r2SCAN gives HgCd₂ZnSb₄ in P2₁, #4 (temperature: 300) a lattice thermal conductivity in its best direction at 300 K by the Boltzmann equation in r2SCAN of 0.54 W/(m K), a mean lattice thermal conductivity with one isotope of each element at 300 K by the Boltzmann equation in r2SCAN of 0.48 W/(m K), a share of the heat-carrying phonons' scattering that is by four-phonon collisions at 300 K by the Boltzmann equation in r2SCAN of 23.2 %, a free path beyond which half of the heat is carried at 300 K by the Boltzmann equation in r2SCAN of 43.8 nm, a lattice thermal conductivity along a at 300 K by the Boltzmann equation in r2SCAN of 0.54 W/(m K) and a lattice thermal conductivity along b at 300 K by the Boltzmann equation in r2SCAN of 0.43 W/(m K).
r²SCAN+rVV10 predicts that Pt7I8Br6 in Cmce (temperature: 300) (remark: without scattering by electrons) has a lattice thermal conductivity in its best direction at 300 K by the Boltzmann equation in r2SCAN of 0.60 W/(m K), a mean lattice thermal conductivity with one isotope of each element at 300 K by the Boltzmann equation in r2SCAN of 0.46 W/(m K), a lattice thermal conductivity along a at 300 K by the Boltzmann equation in r2SCAN of 0.60 W/(m K), a lattice thermal conductivity along b at 300 K by the Boltzmann equation in r2SCAN of 0.32 W/(m K) and a lattice thermal conductivity along c at 300 K by the Boltzmann equation in r2SCAN of 0.46 W/(m K).
r2SCAN predicts that Na₄Ge₂Te₅ in P-1, #2 has a lattice thermal conductivity in its best direction at 300 K by the Boltzmann equation in r2SCAN of 0.60 W/(m K).
r2SCAN gives AuScO₂ in R-3m, #166 (temperature: 300) a lattice thermal conductivity in its best direction at 300 K by the Boltzmann equation in r2SCAN of 22.25 W/(m K), a mean lattice thermal conductivity with one isotope of each element at 300 K by the Boltzmann equation in r2SCAN of 17.82 W/(m K), a share of the heat-carrying phonons' scattering that is by four-phonon collisions at 300 K by the Boltzmann equation in r2SCAN of 13.3 %, a free path beyond which half of the heat is carried at 300 K by the Boltzmann equation in r2SCAN of 42.8 nm, a lattice thermal conductivity along a at 300 K by the Boltzmann equation in r2SCAN of 15.59 W/(m K) and a lattice thermal conductivity along b at 300 K by the Boltzmann equation in r2SCAN of 15.59 W/(m K).
r2SCAN predicts that ZnWN₂ in P6₃/mmc, #194 has a lattice thermal conductivity in its best direction at 300 K by the Boltzmann equation in r2SCAN of 22.37 W/(m K) and a share of the lattice thermal conductivity in r2SCAN at 300 K that is left in grains of 50 nm of 66.8 %.
r2SCAN gives LaAlTeO₆ in P312, #149 (temperature: 300) a lattice thermal conductivity in its best direction at 300 K by the Boltzmann equation in r2SCAN of 8.83 W/(m K), a mean lattice thermal conductivity with one isotope of each element at 300 K by the Boltzmann equation in r2SCAN of 8.35 W/(m K), a share of the heat-carrying phonons' scattering that is by four-phonon collisions at 300 K by the Boltzmann equation in r2SCAN of 3.7 %, a free path beyond which half of the heat is carried at 300 K by the Boltzmann equation in r2SCAN of 29.8 nm, a lattice thermal conductivity along a at 300 K by the Boltzmann equation in r2SCAN of 8.83 W/(m K) and a lattice thermal conductivity along b at 300 K by the Boltzmann equation in r2SCAN of 8.83 W/(m K).
r²SCAN+rVV10 predicts that Ga2SbAs in I-42d has a lattice thermal conductivity in its best direction at 300 K by the Boltzmann equation in r2SCAN of 22.80 W/(m K).
r2SCAN gives AlSbO₄ in Cmmm, #65 (temperature: 300) a lattice thermal conductivity in its best direction at 300 K by the Boltzmann equation in r2SCAN of 58.41 W/(m K), a mean lattice thermal conductivity with one isotope of each element at 300 K by the Boltzmann equation in r2SCAN of 44.38 W/(m K), a share of the heat-carrying phonons' scattering that is by four-phonon collisions at 300 K by the Boltzmann equation in r2SCAN of 2.6 %, a free path beyond which half of the heat is carried at 300 K by the Boltzmann equation in r2SCAN of 72.3 nm, a lattice thermal conductivity along a at 300 K by the Boltzmann equation in r2SCAN of 27.69 W/(m K) and a lattice thermal conductivity along b at 300 K by the Boltzmann equation in r2SCAN of 45.62 W/(m K).